Within DFT (r2SCAN), interstitial B in rhombohedral ordered Ga₀.₅Al₁.₅O₃ (R-3) is found to have a single-atom boron binding energy in the host of -6.45 eV, a ΔV on adding one B atom of 14.2 Å^3 and a difference in total cell magnetic moment (with minus without one interstitial B atom) of 1 Bohr magnetons.